DFT results

With hybrid DFT (HSE06), we obtain for AlPd2Hf (#139) (remark: doubtful: it includes the strain energy of another functional's geometry) an energy relative to the Fm-3m phase of 1.72 meV atom⁻¹. Calculations on rubidium oxide (#194) with SevenNet-l3i5 (machine-learned potential) yield an energy relative to the Fm-3m phase of -16.26 meV atom⁻¹.